r²SCAN predicts that the (10-10) surface of InZr3N2 (P63/mmc) (ending in 0.5 In (out of InZr) over Zr (out of ZrN), N (out of ZrN), In0.5Zr (out of InZr) and ZrN) has an outer atoms move out from slab middle (In) of -0.12 Å.
r²SCAN gives Cu3SmPb2Sr2O8 (P4/mmm) a Neel temperature without 4f moments of 222 K, a mean field temperature without 4f moments of 384 K, a Curie Weiss temperature without 4f moments of -326 K, a magnon bandwidth of 454 meV, a fastest magnon speed of 140 km/s and a slowest magnon speed of 4.3 km/s.
r2SCAN+rVV10 gives In3AsSe3 (Pmn2_1) a volume of 29.1 Å³ per atom.
MVS predicts that Pd9V2Ta (P-3m1) has a density of states within about 0.4 eV of the Fermi level of 0.776 states/eV per atom, a spin polarisation near the Fermi level of 81.00 % and a largest spin moment on one atom of 1.949 μB.